Calculated properties

MnScInF6 [P312]
functional: r²SCAN+U shifted to the HSE06 gap
refractive index in the long-wavelength limit: 1.60
ε_∞: 2.56
real refractive index (589 nm): 1.63
Δn (long-wavelength limit): 0.012
birefringence Δn at 589 nm: 0.012
constringence: 27